Simulation summary

Within r2SCAN+rVV10, BiRhS (space group P213) is found to have a net moment of 0.00 μB/formula unit.